Computed values

* Hf2NiSi2 [C2/m]: DFT (r2SCAN) E_f -0.90 eV per atom
* monoclinic TlCa2BiCl8 [P2/m]: r2SCAN+rVV10 shifted to the HSE06 gap photon energy at which the direct absorption coefficient reaches 1 μm⁻¹ 4.48 eV, calculated absorption edge offset above E_g 0.97 eV, photon energy at which the direct absorption coefficient reaches 10 μm⁻¹ 4.85 eV, α_dir(589 nm) 0.00 per μm, maximum theoretical PV efficiency for a 0.5-micrometer-thick absorber (direct absorption only) 0.3 %
* orthorhombic W2MnB2 [Immm]: DFT (r2SCAN) real permittivity ε′ at 633 nm 1.2, optical dielectric constant (imaginary part, 633 nm) 26
* AlInN2(010) [wurtzite (10-10)] grown on TaON(100): r2SCAN+rVV10 with HSE06 band edges VBM of AlInN2 relative to TaON 1.14 eV, CBM of AlInN2 relative to TaON 0.580 eV